| Crystal | Space group | Theory | Result |
|---|---|---|---|
| LaYGeMoO8 | I-4 | r2SCAN meta-GGA | unit cell volume (24 atoms) 306.9 Å³ |
| Gd4C2H2Se | R-3m, #166 | r2SCAN meta-GGA | volume of the unit cell (hexagonal axes, Z = 3) 470.1 Å³ |